crystal, symmetry, theory, remark, net magnetic moment [μB/formula unit]
monoclinic Sc4Pt2In5, #10, r²SCAN, -, 0.00
triclinic TlCrGeSeS3, #2, r²SCAN, -, 0.00
tetragonal Bi2OsO6, #136, r²SCAN, -, 0.00
tetragonal Na3BaNiGe, #129, r²SCAN, -, 0.00
Mn3Ga, P63/mmc, PBEsol, not the ground state, 3.11
Ca7YCo2O12, R3, r2SCAN+U, the magnetic order is undecided, 1.00
tetragonal TiNbO4, #119, PBEsol, -, 0.64
tetragonal Mn2CoZn, #99, HSE06, -, 10.68